DFT results

formula; space group; functional; result
BaAu2Ga; Pnma, #62; r2SCAN; density of states at the Fermi level with spin-orbit coupling 0.25 per eV per atom
Sc6InAs2Te3; C2/m, #12; r2SCAN; density of states at the Fermi level with spin-orbit coupling 0.40 per eV per atom
PtIrO4; P2/m, #10; r2SCAN; "density of states at the Fermi level with spin-orbit coupling 0.17 per eV per atom; binding energy per atom relative to free atoms (SOC included) 4.61 eV/atom"
Ba2PdAu3; Pmm2, #25; r2SCAN; density of states at the Fermi level with spin-orbit coupling 0.34 per eV per atom